First-principles data

Q: What does DFT-HSE06 give for Cd5TeS4 (I-4m2, tetragonal)?
A: The calculated minimum direct energy gap is 1.43 eV.
In the lab, CdS0.8Te0.2 (alloy, wurtzite, P63mc) shows an optical gap of 2.0 eV (film, direct allowed transition, optical transmission).

Task: estimate the DFT-r2SCAN result for YCo(CN)6 (P6_3/mmc, hexagonal).
Answer: occupation n_2p per N atom 3.6 and DOS-weighted average of E − E_VBM over occupied N 2p states -2.29 eV

Q: What does DFT (LDA) give for Ti3Cu4 (I4/mmm, tetragonal) (-1.2% (001) biaxial strain)?
A: The net spin moment is 0.0 μB/atom.

Q: What does DFT-r2SCAN give for MgGa2Al2 (C2/c, monoclinic)?
A: The maximum ρλ over the transport axes is 11.1 ×10⁻¹⁶ Ω m².

Task: estimate the DFT-PBEsol result for Ta2Nb4C3 (P3m1).
Answer: softest optical mode frequency at q = 0 (negative if unstable) 57.19 cm-1, phonon-limited basal-plane resistivity at 300 K 28.98 μΩ cm, phonon contribution to the c-axis resistivity at 300 K 26.21 μΩ cm, electron-phonon coupling constant λ 0.289 and conduction-electron mean free path at 300 K 11.22 nm

Task: estimate the DFT-r2SCAN result for Ag2AlTi2S6 (C2/m).
Answer: effective mass of electrons at an angle of 7° to the crystallographic a axis 0.58 m_0, me* at 7° from the ab-plane normal 1.9 m_0 and electron mass parallel to the b-axis 4.2 m_0

Task: estimate the DFT-r2SCAN result for Rb2UO4 (I4/mmm).
Answer: dNN(U–O) 1.93 Å and dNN(Rb–O) 2.90 Å

Q: What does SevenNet-l3i5 (machine-learned potential) give for AlB3N3As (Pm, monoclinic)?
A: The softest optical mode frequency at q = 0 (negative if unstable) is 98.44 cm-1.

Task: estimate the DFT-r2SCAN result for Mg4Ag (I4/mmm, tetragonal).
Answer: mean Bader charge on magnesium atoms 0.56 e and mean Bader charge on silver atoms -2.23 e

Task: estimate the DFT-HSE06 result for interstitial Ag in amorphous O-Hf (33.3 at.% Hf, balance O) (site-averaged) (remark: this method missed its lab check; a learned potential made the glass; often inside a band).
Answer: vertical CTL (+1 → +2) vs. VBM -0.20 eV and unrelaxed charge transition level, energy below E_CBM, +1 → +2 in the +1 geometry 5.80 eV

Q: What does DFT-r2SCAN give for the (101) face of TaW3 (Immm, orthorhombic) (outermost layer W, subsurface W and Ta and, on the other side, outermost layer W, subsurface Ta)?
A: The surface energy averaged over both terminations is 3.95 J/m² and the isotropic part of the mean tensile surface stress is 3.8 N/m.

Q: What does r2SCAN+rVV10 shifted to the HSE06 gap give for (N2H6)(H2PO4)2 (P21/c)?
A: The n∞ is 1.56, the ε_inf is 2.42, the real refractive index (589 nm) is 1.56, the Δn (long-wavelength limit) is 0.024, the Δn at 589 nm is 0.024 and the Abbe's number is 89.